DFT results

1. Mg<sub>3</sub>Se<sub>2</sub>S in Cc, selenium monovacancy, site 4a: 0.38 0.08 0.13: r2SCAN+rVV10 with HSE06 band edges unpaired electrons (charge +2) 0.00, unpaired electrons (charge +1) 1, unpaired electrons (charge 0) 0.00, unpaired electrons (charge -1) 1
2. lanthanum hafnium nitride (La<sub>3</sub>HfN<sub>4</sub>) in Cmmm: r2SCAN mean Bader charge (La) 1.68 e, mean Bader charge (Hf) 2.29 e, mean Bader charge (N) -1.83 e
3. Mg2Pd4SnSb in R-3m: r2SCAN daylight through a 10 nm film 51 %, width of hyperbolic range 0.00 eV, mean interband ε2 from 800 to 2500 nm 15
4. In<sub>4</sub>Ga<sub>3</sub>PAs<sub>6</sub> in P1, neutral indium monovacancy (site 1 of 4), supercell size: 28 atoms: WC (remark: doubtful) net spin moment of the cell 0.458 μB, largest spin moment on one atom 0.273 μB
5. P-43m Cu3TaTe4(110) on I-42d CuGaTe2(110): r2SCAN+rVV10 with HSE06 band edges valence offset (film less substrate) 0.0215 eV, conduction offset (film less substrate) 0.455 eV
6. TiGeO<sub>4</sub> in I-4m2: RPA@r2SCAN energy of mixing from TiO2 and GeO2 in the I41/amd structure 23.74 meV/atom
7. cubic Sc<sub>2</sub>O<sub>3</sub>, sulfur incorporated on the oxygen sublattice, defect formation energy minimized over growth conditions: r2SCAN with HSE06 band edges (remark: further charges may be stable) formation energy with Fermi level at valence band top (charge +4) -4.39 eV, formation energy with Fermi level at valence band top (charge +2) -1.49 eV, formation energy with Fermi level at valence band top (charge 0) 2.30 eV
8. zirconium ruthenium sulfide (Zr<sub>3</sub>RuS<sub>6</sub>) in R-3: r2SCAN quadrupole coupling size (S) 8.87 MHz, highest NQR line (S) 4.64 MHz
9. potassium sodium silver chloride (KNa<sub>2</sub>Ag<sub>3</sub>Cl<sub>6</sub>) in C2/m: r2SCAN+rVV10 electrons per atom (filled shells, K 3p) 6.0, band centre from the valence band top (filled shells, K 3p) -12.28 eV, electrons per atom (filled shells, Ag 4d) 9.9, band centre from the valence band top (filled shells, Ag 4d) -1.67 eV, electrons per atom (filled shells, Cl 3p) 5.7, band centre from the valence band top (filled shells, Cl 3p) -2.67 eV
10. intermetallic GdCoGa<sub>5</sub> in P4/mmm: r2SCAN bulk modulus 94 GPa
11. barium niobium oxide (Ba<sub>3</sub>Nb<sub>2</sub>O<sub>7</sub>) in I4/mmm, antimony incorporated on the niobium sublattice, 1 of 4 replaced: PBEsol density of states within about 0.4 eV of the Fermi level 0.269 states/eV per atom
12. Cu<sub>10</sub>MgO<sub>2</sub>(PO<sub>4</sub>)<sub>6</sub> in P-1: r2SCAN hole mass (at 16° from [1−10]) 23 m_e, hole mass (at 22° from the normal to the bc plane) 32 m_e
13. Ag3NbS4 in P-43m, holes: HSE06 + spin-orbit coupling highest power factor over relaxation time (300 K) 17 ×10¹⁰ W/(m K² s), highest power factor over relaxation time (600 K) 42 ×10¹⁰ W/(m K² s), highest power factor over relaxation time (900 K) 61 ×10¹⁰ W/(m K² s)
14. CuBr(110) covered by Ti<sub>2</sub>AlC(0001): r2SCAN+rVV10 with HSE06 band edges (remark: this method failed a lab check: a barrier's change between two metals on one substrate) electron barrier 0.57 eV, hole barrier 1.62 eV
15. Ba2NH in R-3m, N vacancy: r2SCAN with HSE06 band edges (remark: further charges may be stable) transition level above valence band (+3/+2) 0.43 eV, transition level below conduction band (+3/+2) 1.56 eV, transition level above valence band (+2/+1) 1.45 eV, transition level below conduction band (+2/+1) 0.53 eV
16. Y2SiO4Se in Pbcm, electrons: r2SCAN + spin-orbit coupling Seebeck coefficient at 900 K (doping 1e+18 per cm³) -758 μV/K, Seebeck coefficient at 900 K (doping 1e+19 per cm³) -560 μV/K, Seebeck coefficient at 900 K (doping 1e+20 per cm³) -362 μV/K, Seebeck coefficient at 900 K (doping 1e+21 per cm³) -174 μV/K